First-principles data

Compound	Symmetry	Theory	Result
Sr-Mg-Ag-Al compound SrMgAg4Al2	No. 166	r2SCAN meta-GGA	main component V_zz of the EFG tensor at Sr -1.28 ×10²¹ V/m²; asymmetry parameter η of the Sr EFG tensor 0.00; absolute value of eQV_zz/h at the strontium nucleus 9.45 MHz; max. NQR freq. (Sr) 1.57 MHz; main component V_zz of the EFG tensor at Mg 0.07 ×10²¹ V/m²; asymmetry parameter η of the Mg EFG tensor 0.00
Nb-Fe-Al compound NbFeAl	No. 74	r2SCAN meta-GGA	main component V_zz of the EFG tensor at Nb 0.97 ×10²¹ V/m²; asymmetry parameter η of the Nb EFG tensor 0.67; absolute value of eQV_zz/h at the niobium nucleus 7.47 MHz; max. NQR freq. (Nb) 1.20 MHz; main component V_zz of the EFG tensor at Fe -1.95 ×10²¹ V/m²; asymmetry parameter η of the Fe EFG tensor 0.35
Fr6H5Br	C2/m	r2SCAN+rVV10	main component V_zz of the EFG tensor at Br -0.44 ×10²¹ V/m²; asymmetry parameter η of the Br EFG tensor 0.65; absolute value of eQV_zz/h at the bromine nucleus 3.29 MHz; max. NQR freq. (Br) 1.76 MHz
Ce4ON3	No. 65	r2SCAN meta-GGA	main component V_zz of the EFG tensor at O 0.26 ×10²¹ V/m²; asymmetry parameter η of the O EFG tensor 0.95; absolute value of eQV_zz/h at the oxygen nucleus 0.161 MHz; max. NQR freq. (O) 0.043 MHz
Hf-Ti-Ag compound HfTiAg	No. 129	r2SCAN meta-GGA	main component V_zz of the EFG tensor at Hf 1.28 ×10²¹ V/m²; asymmetry parameter η of the Hf EFG tensor 0.24; absolute value of eQV_zz/h at the hafnium nucleus 104 MHz; max. NQR freq. (Hf) 22.3 MHz; main component V_zz of the EFG tensor at Ti 3.46 ×10²¹ V/m²; asymmetry parameter η of the Ti EFG tensor 0.03
Ti2FeGa3	P63/mmc	r2SCAN meta-GGA	main component V_zz of the EFG tensor at Ga -7.28 ×10²¹ V/m²; asymmetry parameter η of the Ga EFG tensor 0.17; absolute value of eQV_zz/h at the gallium nucleus 30.1 MHz; max. NQR freq. (Ga) 15.1 MHz
Sc3CrO6	R-3	r2SCAN+U	main component V_zz of the EFG tensor at Sc -3.13 ×10²¹ V/m²; asymmetry parameter η of the Sc EFG tensor 0.55; absolute value of eQV_zz/h at the scandium nucleus 16.6 MHz; max. NQR freq. (Sc) 3.45 MHz
Tl2PbTe2 (thallium lead telluride)	No. 166	r2SCAN+rVV10	main component V_zz of the EFG tensor at Tl -0.82 ×10²¹ V/m²; asymmetry parameter η of the Tl EFG tensor 0.12; main component V_zz of the EFG tensor at Pb 1.17 ×10²¹ V/m²; asymmetry parameter η of the Pb EFG tensor 0.29; main component V_zz of the EFG tensor at Te -6.20 ×10²¹ V/m²; asymmetry parameter η of the Te EFG tensor 0.02
Ba2CuZnCr2F14	C2/c	r2SCAN+U	main component V_zz of the EFG tensor at Cr -1.93 ×10²¹ V/m²; asymmetry parameter η of the Cr EFG tensor 0.31; absolute value of eQV_zz/h at the chromium nucleus 7.00 MHz; max. NQR freq. (Cr) 3.55 MHz
LiNiPtO4 (lithium nickel platinum oxide)	No. 74	r2SCAN+U	main component V_zz of the EFG tensor at Li -0.054 ×10²¹ V/m²; asymmetry parameter η of the Li EFG tensor 0.77; absolute value of eQV_zz/h at the lithium nucleus 0.052 MHz; max. NQR freq. (Li) 0.029 MHz; main component V_zz of the EFG tensor at Ni -4.96 ×10²¹ V/m²; asymmetry parameter η of the Ni EFG tensor 0.33
Sc2TiGaC (scandium titanium gallium carbide)	No. 123	r2SCAN meta-GGA	main component V_zz of the EFG tensor at C -0.66 ×10²¹ V/m²; asymmetry parameter η of the C EFG tensor 0.00
FePd6Cu2	C2/m	r2SCAN meta-GGA	main component V_zz of the EFG tensor at Fe -2.84 ×10²¹ V/m²; asymmetry parameter η of the Fe EFG tensor 0.56; main component V_zz of the EFG tensor at Cu -1.18 ×10²¹ V/m²; asymmetry parameter η of the Cu EFG tensor 0.04; absolute value of eQV_zz/h at the copper nucleus 6.28 MHz; max. NQR freq. (Cu) 3.14 MHz
C26H36NiO4P2	P-1	r2SCAN+rVV10	main component V_zz of the EFG tensor at Ni 2.27 ×10²¹ V/m²; asymmetry parameter η of the Ni EFG tensor 0.91; absolute value of eQV_zz/h at the nickel nucleus 8.89 MHz; max. NQR freq. (Ni) 5.02 MHz; main component V_zz of the EFG tensor at P -10.8 ×10²¹ V/m²; asymmetry parameter η of the P EFG tensor 0.09
Ti-Rh-Ir compound Ti2Rh3Ir3	No. 47	r2SCAN meta-GGA	main component V_zz of the EFG tensor at Ti 0.56 ×10²¹ V/m²; asymmetry parameter η of the Ti EFG tensor 0.97; absolute value of eQV_zz/h at the titanium nucleus 3.33 MHz; max. NQR freq. (Ti) 0.642 MHz
Mg3PdGa3Si2	P-62m	r2SCAN meta-GGA	main component V_zz of the EFG tensor at Si -1.98 ×10²¹ V/m²; asymmetry parameter η of the Si EFG tensor 0.00
SrNiF4	Cmcm	r2SCAN+U	main component V_zz of the EFG tensor at Sr 8.08 ×10²¹ V/m²; asymmetry parameter η of the Sr EFG tensor 0.59; absolute value of eQV_zz/h at the strontium nucleus 59.6 MHz; max. NQR freq. (Sr) 9.64 MHz; main component V_zz of the EFG tensor at Ni 3.15 ×10²¹ V/m²; asymmetry parameter η of the Ni EFG tensor 0.09